crystal & space group & functional & powder SHG coefficient [pm/V] & maximum SHG coefficient d for parallel pump and harmonic polarizations [pm/V] & Miller's delta [pm/V] \\
\hline
BaGaH$_{5}$ & P2$_{1}$ & DFT-r2SCAN & 0.96 & 1.64 & 0.049 \\